Computed values

- Ba2CoTaO6 (I4/mmm): HSE calculated band gap E_g 2.60 eV
- Ga3Am(BO3)4 (C2): r²SCAN calculated band gap E_g 0.78 eV
- fct CoPt, +3.38% shear strain between [100] and [001]: HSE calculated band gap E_g 0.00 eV [experiment: unstrained CoPt (phase not stated): band gap 0 eV (metallic, no gap)]
- Li3Ag2Ge3 (Pn-3m): r²SCAN calculated band gap E_g 0.00 eV
- PrCm5N6 (C2/m): HSE (remark: 4f levels left out) calculated band gap E_g 0.00 eV
- SrAlZn2Si2 (P-3m1), on the lattice of SrMgZn2Si2: GGA-PBEsol calculated band gap E_g 0.00 eV
- Ba2Mg5Zn4 (C2/m): r²SCAN calculated band gap E_g 0.00 eV
- Y3Ni2Zn (P4/mmm): HISS calculated band gap E_g 0.00 eV
- CuSnP (Cmcm): r2SCAN+rVV10 calculated band gap E_g 0.00 eV
- Tl2CuSbS4 (I-4): HSE calculated band gap E_g 1.57 eV
- KCaScCl6 (P-31c): HSE calculated band gap E_g 5.82 eV
- Pd2Si (dipalladium silicide) (Pnma): r²SCAN calculated band gap E_g 0.00 eV [experiment: Pd2Si (P-62m): band gap 0 eV (a metal, no gap)]
- K3Mg2F7 (I4/mmm), -2% biaxial strain in the (001) plane: HSE calculated band gap E_g 9.22 eV
- NH4HS2O7 (P21/c): HSE calculated band gap E_g 7.60 eV
- Gd6NiCl10 (P-1): HSE calculated band gap E_g 0.89 eV
- Cs2GeSe3 (C2/m): HSE06+D3 calculated band gap E_g 2.69 eV
- BiReO4 (Cmcm): HSE calculated band gap E_g 0.00 eV
- Ga5As4Sb (Imm2): r²SCAN calculated band gap E_g 0.52 eV
- NaBCl4 (I-42m): HSE calculated band gap E_g 6.75 eV
- Sc5GeTe4 (I4/m), (110) surface, 12.9 Å film: HSE calculated band gap E_g 0.00 eV
- PbCe4S8 (C2/m): HSE calculated band gap E_g 1.11 eV
- Nb2TaVSi4Sb4 (I4mm): GGA-PBEsol calculated band gap E_g 0.00 eV
- Nb3Ge2 (P4/mbm): GGA-PBEsol calculated band gap E_g 0.00 eV
- Ga2SnSi3O11 (P1): HSE06+D3(BJ) calculated band gap E_g 4.45 eV
- In3GaN4 (R-3m): HISS calculated band gap E_g 2.44 eV
- GaAs0.964N0.036 (F-43m), random mixed crystal: HSE calculated band gap E_g 1.08 eV
- La6Ag2O (P21/c): r²SCAN calculated band gap E_g 0.00 eV
- Zn3S2Se (P3m1), (11-20) surface, 7.7 Å film: HSE06@PBE calculated band gap E_g 3.35 eV
- SrGa4O7 (C2/c): r2SCANh calculated band gap E_g 4.14 eV
- BaSrAmSbO6 (P-1): r²SCAN calculated band gap E_g 0.45 eV
- AuSc3O6 (P-1): HSE calculated band gap E_g 3.49 eV
- SrZrAs2O8 (C2/m): vdW-DF-cx calculated band gap E_g 3.61 eV